When CdS (P63mc) is calculated with r2SCAN+rVV10 and r2SCAN, the square of the largest thickness-shear coupling factor k is 5.4 %, the largest effective transverse piezoelectric coefficient of a clamped film is 0.46 C/m2 and the energy-harvesting figure of merit FOM_max is 2.6 GPa.

We ran DFT-r2SCAN on Ta₂Ir₂InSb (I4̄2d) and found that its square of the largest thickness-shear coupling factor k is 3.2 %, its largest effective transverse piezoelectric coefficient of a clamped film is 0.93 C/m2 and its energy-harvesting figure of merit FOM_max is 3.8 GPa.